| Crystal | Space group | Case | Theory | Remark | Result | observed |
|---|---|---|---|---|---|---|
| monoclinic CdMg$_2$Se$_3$ | Cc, #9 | Se 3d5/2 | DFT-HSE06 | - | binding energy from the valence band top 51.89 eV | - |
| tetragonal Au$_2$CaO$_4$ | I4$_1$/a, #88 | substitutional Cl impurity at the O site (Cl$_{\mathrm{O}}$), in equilibrium with the phases into which the crystal would decompose | r2SCAN with HSE06 band edges | - | formation energy with Fermi level in mid gap 2.15 eV | - |
| orthorhombic Cu$_3$W$_{13}$ | Amm2, #38 | - | DFT-HSE06 | - | density of states within about 0.4 eV of the Fermi level 0.498 states/eV per atom | - |
| tetragonal NiPdPtZn | I$\bar{4}$m2, #119 | - | r2SCAN with spin–orbit coupling | - | magnetic anisotropy field 15 T; magnetic hardness parameter 5.13; bound on the energy product 17 kJ/m³; spin magnetisation 0.29 T | - |
| Sc4GaC2Sb | P-6m2 | - | DFT-r2SCAN | - | bulk modulus 101 GPa | - |
| Pt2Al | I4/mmm | - | MACE-MPA-0 (machine-learned potential) | - | lowest optical phonon at the zone centre (negative if imaginary) 53.83 cm⁻¹ | - |
| monoclinic AlB$_{12}$C$_2$ | Cm, #8 | at 300 K | DFT-r2SCAN | - | cubic forces at classical thermal displacements percent of harmonic 12; four phonon percent of heat carrying phonons scattering 2; tunnelling percent of conductivity 1 | - |
| P6422 TaSi2(10-11) on Imm2 SrSi6N8(010) | - | - | r2SCAN+rVV10 | - | shortest distance across 1.75 Å; interface dipole 0.03 eV | - |
| cubic In$_{14}$K$_3$Mg$_{20}$ | Pm$\bar{3}$m, #221 | - | DFT-r2SCAN | - | states at the Fermi level per eV per atom of its element (In 5s) 0.031; states at the Fermi level per eV per atom of its element (In 5p) 0.33 | - |
| 6H-SiC(0001)/IrSn interface | - | - | r2SCAN with HSE06 band edges | this method failed its lab check | electron barrier 0.63 eV; hole barrier 2.28 eV | - |
| Hg2ZnSeTe2 | Imm2 | -3.6% uniaxial strain along [100] | DFT-r2SCAN | - | lowest optical phonon at the zone centre (negative if imaginary) 11.44 cm⁻¹ | - |
| rhombohedral Ca$_3$In$_2$Pd$_7$ | R$\bar{3}$m, #166 | - | DFT-r2SCAN | - | electrons per atom (filled shells, Pd 4d) 9.5; band centre from the Fermi level (filled shells, Pd 4d) -2.81 eV; electrons per atom (filled shells, In 5s) 1.2; band centre from the Fermi level (filled shells, In 5s) -6.05 eV; electrons per atom (filled shells, In 5p) 2.2; band centre from the Fermi level (filled shells, In 5p) -3.37 eV | - |
| cubic Er$_3$Ga$_2$Ni$_6$ | Im$\bar{3}$m, #229 | - | DFT-r2SCAN | - | plasma energy 2.2 eV; root mean square Fermi speed 0.22 ×10⁶ m/s; states of both spins at Fermi level 0.59 per eV per atom; electron phonon coupling lambda 0.44; transport electron phonon coupling 0.40; phonon energy below which half of the transport coupling lies 15 meV | - |
| tetragonal AlGe$_2$LaTi | I$\bar{4}$m2, #119 | - | DFT-r2SCAN | - | interband ε2 (0.5 eV) 67; interband ε2 (0.75 eV) 36; interband ε2 (1 eV) 22; interband ε2 (1.25 eV) 22; interband ε2 (1.5 eV) 28; interband ε2 (2 eV) 21 | - |
| CuAu-type As$_2$GaIn | - | +1% uniaxial strain along [001] | DFT-PBEsol | - | lowest optical phonon at the zone centre (negative if imaginary) 58.34 cm⁻¹; mean lattice thermal conductivity at 300 K 17.93 W/(m K); lattice thermal conductivity across the c axis at 300 K 18.21 W/(m K); lattice thermal conductivity along the c axis at 300 K 17.36 W/(m K); mean lattice thermal conductivity at 300 K with a single isotope of each element 18.01 W/(m K) | unstrained In0.5Ga0.5As (alloy, F-43m): thermal conductivity = 0.05 W/(cm K), or 5 W/(m K) (polycrystal, lattice part, minimum of the alloy series) |
| KPtF6 | R-3m | - | DFT-HSE06 | - | sizes of the largest moments within atomic spheres (Pt) 0.45 μB | - |
| Sc8PTe3S3 | R-3m | - | DFT-r2SCAN | metallic, and in good metals electrons carry most of the heat | bulk over shear modulus 1.58; longitudinal sound speed 5.64 km/s; transverse sound speed 3.30 km/s; mean sound speed 3.66 km/s; Debye temperature 389 K; minimum lattice thermal conductivity 0.87 W/(m K) | - |
| monoclinic Cs$_2$F$_6$MnNa | C2/m, #12 | - | r2SCAN+U | - | rms displacement at 298 K (Cs, a) 0.124 Å; rms displacement at 298 K (Cs, b) 0.123 Å; rms displacement at 298 K (Cs, c) 0.134 Å; rms displacement at 298 K (Na, a) 0.117 Å; rms displacement at 298 K (Na, b) 0.121 Å; rms displacement at 298 K (Na, c) 0.112 Å | - |
| trigonal As$_3$B$_2$Ga$_3$N$_3$Sb | P31m, #157 | at 3 GPa | DFT-PBEsol | - | volume 14.3 Å³ per atom | - |
| orthorhombic Ru$_3$V$_5$ | Cmmm, #65 | - | PET-OMat-S (machine-learned potential) | - | shear modulus (Hill average) 103.1 GPa; Young's modulus (Hill average) 268.9 GPa; Poisson's ratio (Hill average) 0.304; longitudinal speed of sound in a polycrystal 6.525 km/s; transverse speed of sound in a polycrystal 3.461 km/s; elastic Debye temperature 484.2 K | - |
| monoclinic O$_4$SnTi | P2/c, #13 | 1 + 1 superlattice | rigid-ion Morse (force field) | - | volume 11.1 Å³ per atom | - |
| monoclinic ZrO2 | P21/c | - | the RPA on formation and cohesion (on r2SCAN's orbitals) | - | cohesive energy by the RPA 7.31 eV per atom | cohesive energy = 7.63 eV per atom (monoclinic, atomization enthalpy at 298 K, thermochemical cycle) |
| orthorhombic ferrous chromite (FeCr$_2$O$_4$) | Cmcm, #63 | - | r2SCAN+U | - | mean Bader basin volume (Fe) 9.1 Å³; mean Bader basin volume (Cr) 7.5 Å³; mean Bader basin volume (O) 10.7 Å³ | - |
| BaGa4O7 | Pmn21 | Si on Ga's site, site 4b at 0.12 0.68 0.5, in the growth that favours it most | r2SCAN with HSE06 band edges | - | formation energy with Fermi level in mid gap -1.30 eV | - |
| trigonal Al$_2$CuSi$_3$Th$_2$ | P3m1, #156 | - | DFT-r2SCAN | - | shear modulus 61 GPa; Young's modulus 153 GPa | - |
| alpha-Al2O3 | R-3c | N on O's site next to Y on Al's site | DFT-HSE06 | - | net spin moment (charge +1) 0 μB; net spin moment (charge 0) 1 μB; net spin moment (charge -1) 0 μB | - |
| rhombohedral NiS$_6$Ti$_3$ (11$\bar{2}$6) surface | R$\bar{3}$, #148 | 3 S termination above NiTi$_3$ | DFT-r2SCAN | - | tensile surface stress averaged over directions -0.1 N/m | - |
| LaAgAs | P63/mmc | - | DFT-r2SCAN | metallic, and in good metals electrons carry most of the heat | bulk over shear modulus 2.04; longitudinal sound speed 4.21 km/s; transverse sound speed 2.29 km/s; mean sound speed 2.56 km/s; Debye temperature 264 K; minimum lattice thermal conductivity 0.59 W/(m K) | - |
| tetragonal Cu$_2$O$_4$Sr | I4$_1$/a, #88 | interstitial Cu (Cu$_{\mathrm{i}}$), in equilibrium with the phases into which the crystal would decompose | r2SCAN with HSE06 band edges | further charges may be stable | formation energy with Fermi level at valence band top (charge +2) -0.47 eV; formation energy with Fermi level at valence band top (charge +1) 0.76 eV; formation energy with Fermi level at valence band top (charge 0) 2.86 eV; formation energy with Fermi level at valence band top (charge -1) 4.95 eV | - |
| tetragonal Fe$_{14}$SiZn | P4/mmm, #123 | - | DFT-r2SCAN | - | nearest neighbours (Fe–Fe) 2.46 Å; nearest neighbours (Fe–Si) 2.48 Å; nearest neighbours (Fe–Zn) 2.50 Å | - |
| trigonal InK$_3$Np$_2$O$_9$ | P$\bar{3}$m1, #164 | - | DFT-r2SCAN | - | nearest neighbours (Np–O) 2.01 Å; nearest neighbours (In–O) 2.17 Å; nearest neighbours (K–O) 2.94 Å | - |
| monoclinic BiMgO$_5$Ti | P2$_1$/c, #14 | - | DFT-r2SCAN | - | states at the Fermi level 0.17 per eV per atom | - |